First-principles data

With r2SCAN meta-GGA, we obtain for Rh5Al intermetallic in Cmmm an energy above hull of 67 meV/atom, a cohesive energy of 5.45 eV/atom, a states at Fermi level of 1.08 per eV per atom, an unenhanced Sommerfeld coefficient of 15.24 mJ/(mol K²) and a density of 10.94 g/cm³.
Calculations on K2MnUTe4 (potassium manganese uranium telluride) in P2/m with r2SCAN+rVV10 yield an energy above hull of 45 meV/atom, a cohesive energy of 3.70 eV/atom, a states at Fermi level of 0.27 per eV per atom, an unenhanced Sommerfeld coefficient of 5.04 mJ/(mol K²), a density of 5.43 g/cm³ and a formation energy with spin-orbit coupling of -1.028 eV/atom.
With r2SCAN meta-GGA, we obtain for Ba4LuPt3O12 in C2/m an energy above hull of 5 meV/atom, a cohesive energy of 5.30 eV/atom, a states at Fermi level of 0.40 per eV per atom, an unenhanced Sommerfeld coefficient of 18.8 mJ/(mol K²), a density of 8.37 g/cm³ and a formation energy with spin-orbit coupling of -2.140 eV/atom.
With r2SCAN meta-GGA, we obtain for Mg3Pd2AuGa3 intermetallic in P-62m an energy above hull of 47 meV/atom, a cohesive energy of 3.32 eV/atom, a states at Fermi level of 0.29 per eV per atom, an unenhanced Sommerfeld coefficient of 6.21 mJ/(mol K²), a density of 7.61 g/cm³ and a formation energy with spin-orbit coupling of -0.513 eV/atom.
Calculations on Cu6GaSn intermetallic in Pmm2 with r2SCAN meta-GGA yield an energy above hull of 32 meV/atom, a cohesive energy of 3.71 eV/atom, a states at Fermi level of 0.28 per eV per atom, an unenhanced Sommerfeld coefficient of 5.28 mJ/(mol K²), a density of 9.03 g/cm³ and a formation energy with spin-orbit coupling of -0.024 eV/atom.
Calculations on Zr4SiC2S in P-6m2 with r2SCAN meta-GGA yield an energy above hull of 95 meV/atom, a cohesive energy of 6.88 eV/atom, a states at Fermi level of 0.41 per eV per atom, an unenhanced Sommerfeld coefficient of 7.76 mJ/(mol K²) and a density of 5.87 g/cm³.
Calculations on ZrPt4Al3 in R-3m with r2SCAN meta-GGA yield an energy above hull of 87 meV/atom, a cohesive energy of 5.99 eV/atom, a states at Fermi level of 0.30 per eV per atom, an unenhanced Sommerfeld coefficient of 5.76 mJ/(mol K²), a density of 12.52 g/cm³ and a formation energy with spin-orbit coupling of -1.063 eV/atom.
With r2SCAN meta-GGA, we obtain for ReGa5 intermetallic in Cmce an energy above hull of 1 meV/atom, a cohesive energy of 3.74 eV/atom, a states at Fermi level of 0.22 per eV per atom, an unenhanced Sommerfeld coefficient of 3.06 mJ/(mol K²), a density of 8.25 g/cm³ and a formation energy with spin-orbit coupling of -0.106 eV/atom.
Calculations on Sc2NiSi2 in C2/m with r2SCAN meta-GGA yield an energy above hull of 3 meV/atom, a cohesive energy of 5.30 eV/atom, a states at Fermi level of 0.42 per eV per atom, an unenhanced Sommerfeld coefficient of 4.95 mJ/(mol K²) and a density of 4.22 g/cm³.
Calculations on Co4Ni intermetallic in Immm with r2SCAN meta-GGA yield an energy above hull of 28 meV/atom, a cohesive energy of 4.70 eV/atom, a states at Fermi level of 0.86 per eV per atom, an unenhanced Sommerfeld coefficient of 10.20 mJ/(mol K²) and a density of 9.12 g/cm³.
Calculations on Au2SbTe in R-3m with r2SCAN meta-GGA yield an energy above hull of 76 meV/atom, a cohesive energy of 2.94 eV/atom, a states at Fermi level of 0.51 per eV per atom, an unenhanced Sommerfeld coefficient of 4.84 mJ/(mol K²), a density of 11.32 g/cm³ and a formation energy with spin-orbit coupling of -0.025 eV/atom.
Calculations on niobium tin carbide MAX phase (Nb2SnC) with r2SCAN meta-GGA yield an energy above hull of 0.0 meV/atom, a cohesive energy of 6.42 eV/atom, a states at Fermi level of 0.41 per eV per atom, an unenhanced Sommerfeld coefficient of 3.84 mJ/(mol K²), a density of 8.26 g/cm³ and a formation energy with spin-orbit coupling of -0.487 eV/atom. Experiment gives it a Sommerfeld coefficient of 3.148 mJ/(mol K²) (MAX phase, low-temperature heat capacity) and a density of 8.4 g/cm³ (theoretical density from lattice parameters).
Calculations on TiPd3Au2 intermetallic in Cmmm with r2SCAN meta-GGA yield an energy above hull of 0.0 meV/atom, a cohesive energy of 4.43 eV/atom, a states at Fermi level of 0.46 per eV per atom, an unenhanced Sommerfeld coefficient of 6.54 mJ/(mol K²), a density of 13.42 g/cm³ and a formation energy with spin-orbit coupling of -0.467 eV/atom.
With r2SCAN meta-GGA, we obtain for YbRu2Si2 (ytterbium ruthenium silicide) in I4/mmm an energy above hull of 0.0 meV/atom, a cohesive energy of 5.66 eV/atom, a states at Fermi level of 1.16 per eV per atom, an unenhanced Sommerfeld coefficient of 13.70 mJ/(mol K²), a density of 8.66 g/cm³ and a formation energy with spin-orbit coupling of -0.877 eV/atom.
With r2SCAN+U, we obtain for CuZn2IrO6 (copper zinc iridium oxide) in P2_1/c an energy above hull of 61 meV/atom, a states at Fermi level of 0.06 per eV per atom, an unenhanced Sommerfeld coefficient of 1.4 mJ/(mol K²), a density of 7.62 g/cm³ and a formation energy with spin-orbit coupling of -1.126 eV/atom.
With r2SCAN meta-GGA, we obtain for Y2Zn5Al in Cmcm an energy above hull of 14 meV/atom, a cohesive energy of 2.82 eV/atom, a states at Fermi level of 0.52 per eV per atom, an unenhanced Sommerfeld coefficient of 9.68 mJ/(mol K²) and a density of 5.89 g/cm³.
Calculations on La2Pd2Pt4P (lanthanum palladium platinum phosphide) in I4/mmm with r2SCAN meta-GGA yield an energy above hull of 90 meV/atom, a cohesive energy of 5.65 eV/atom, a states at Fermi level of 0.39 per eV per atom, an unenhanced Sommerfeld coefficient of 8.19 mJ/(mol K²), a density of 12.74 g/cm³ and a formation energy with spin-orbit coupling of -0.923 eV/atom.
Calculations on CrMn4Al3 intermetallic in P4/mmm with r2SCAN meta-GGA yield an energy above hull of 40 meV/atom, a cohesive energy of 3.61 eV/atom, a states at Fermi level of 0.54 per eV per atom, an unenhanced Sommerfeld coefficient of 10.24 mJ/(mol K²) and a density of 5.32 g/cm³.
Calculations on GaSr2SbAs in P2_1/m with r2SCAN+rVV10 yield an energy above hull of 120 meV/atom, a cohesive energy of 3.51 eV/atom, a states at Fermi level of 0.42 per eV per atom, an unenhanced Sommerfeld coefficient of 5.00 mJ/(mol K²), a density of 4.75 g/cm³ and a formation energy with spin-orbit coupling of -0.959 eV/atom.
Calculations on HfPt2Zn in Fm-3m with r2SCAN meta-GGA yield an energy above hull of 67 meV/atom, a cohesive energy of 5.72 eV/atom, a states at Fermi level of 0.43 per eV per atom, an unenhanced Sommerfeld coefficient of 4.04 mJ/(mol K²), a density of 16.15 g/cm³ and a formation energy with spin-orbit coupling of -0.899 eV/atom.
With r2SCAN meta-GGA, we obtain for U2Np3TaN6 in C2/m an energy above hull of 16 meV/atom, a cohesive energy of 6.58 eV/atom, a states at Fermi level of 0.51 per eV per atom, an unenhanced Sommerfeld coefficient of 14.3 mJ/(mol K²), a density of 14.48 g/cm³ and a formation energy with spin-orbit coupling of -1.541 eV/atom.
Calculations on LaMg10Ag2 intermetallic in Fmmm with r2SCAN meta-GGA yield an energy above hull of 9 meV/atom, a cohesive energy of 2.19 eV/atom, a states at Fermi level of 0.49 per eV per atom, an unenhanced Sommerfeld coefficient of 14.9 mJ/(mol K²) and a density of 3.37 g/cm³.
With r2SCAN+U, we obtain for K5Np3O12 (potassium neptunium oxide) in P-62m an energy above hull of 52 meV/atom, a states at Fermi level of 0.71 per eV per atom, an unenhanced Sommerfeld coefficient of 33.6 mJ/(mol K²), a density of 5.31 g/cm³ and a states at Fermi level with spin-orbit coupling of 0.71 per eV per atom.
With r2SCAN+rVV10, we obtain for SnNiPoO in P4/nmm an energy above hull of 275 meV/atom, a cohesive energy of 3.97 eV/atom, a states at Fermi level of 0.32 per eV per atom, an unenhanced Sommerfeld coefficient of 3.00 mJ/(mol K²), a density of 7.16 g/cm³ and a formation energy with spin-orbit coupling of -0.519 eV/atom.